Simulation summary

crystal; theory; result
orthorhombic Ta3N5(001) covered by orthorhombic Ca2Ge(011); r²SCAN+rVV10 with HSE06 band edges; "valence band offset of Ca2Ge with respect to Ta3N5 2.35 eV; conduction band offset of Ca2Ge with respect to Ta3N5 0.81 eV"
tetragonal CuAlS2(110) covered by stannite Cu2CdGeTe4(001); r²SCAN+rVV10 with HSE06 band edges; "valence band offset of Cu2CdGeTe4 with respect to CuAlS2 1.05 eV; conduction band offset of Cu2CdGeTe4 with respect to CuAlS2 -1.56 eV"
F-43m CdTe(100) on P42/mnm MgF2(100), fit 2; r²SCAN+rVV10 with HSE06 band edges; "valence band offset of CdTe with respect to MgF2 5.94 eV; conduction band offset of CdTe with respect to MgF2 -2.40 eV"
cubic Si(111) covered by orthorhombic Ag2GeS3(010); r²SCAN+rVV10 with HSE06 band edges; "valence band offset of Ag2GeS3 with respect to Si -0.0471 eV; conduction band offset of Ag2GeS3 with respect to Si 0.458 eV"